DFT results

1. rhombohedral MoCrB4 [R-3m], double counting: fixed, bands: r2scan, kelvin: 600: r²SCAN+DMFT at 600 K with a fixed double counting, paramagnetic DMFT gap in the paramagnetic phase 0.0 eV
2. orthorhombic ordered Mg0.5Zn0.5SnO2 [Imm2]: HSE06+D3 lattice constant a 5.446 Å, length of lattice vector b 5.532 Å, cell length c 8.846 Å, volumetric mass density 4.874 g/cm3, avg. NN distance rNN 2.043 Å
3. orthorhombic TaFe2B4 [Immm]: DFT (r2SCAN) calculated band gap 0.00 eV
4. cubic Au4CuIn [F-43m]: LDA (VWN) density of states within about 0.2 eV of the Fermi energy 0.386 states/eV per atom
5. monoclinic Ba2Pd2Cu [C2/c]: DFT (r2SCAN) barium 5p occupation number per atom 6.0, occupied Ba 5p band center relative to the Fermi level -14.13 eV, palladium 4d occupation number per atom 9.6, occupied Pd 4d band center relative to the Fermi level -2.92 eV, copper 3d occupation number per atom 9.8, occupied Cu 3d band center relative to the Fermi level -2.59 eV
6. ZrRh3 (100) on top of indium nitride (10-10): r²SCAN+rVV10 with HSE06 band edges (remark: this method failed a lab check: a barrier's change between two metals on one substrate) Schottky barrier to the conduction band -0.76 eV, Schottky barrier to the valence band 1.44 eV
7. orthorhombic potassium pentachloronitrosylruthenate [Pnma]: DFT (r2SCAN) unsigned quadrupole coupling constant (QCC) of Ru 45.0 MHz, Ru NQR frequency ν_NQR (highest line) 13.4 MHz, EFG Vzz (O) 7.71 ×10²¹ V/m², oxygen electric field gradient (EFG) asymmetry parameter 0.04, unsigned quadrupole coupling constant (QCC) of O 4.77 MHz, O NQR frequency ν_NQR (highest line) 1.43 MHz
8. rhombohedral BiSb2Te4 [R-3m]: r²SCAN+rVV10 antimony 5p occupation number per atom 2.9, occupied Sb 5p band center relative to the Fermi level -4.11 eV, tellurium 5s occupation number per atom 1.9, occupied Te 5s band center relative to the Fermi level -11.82 eV, tellurium 5p occupation number per atom 4.2, occupied Te 5p band center relative to the Fermi level -3.39 eV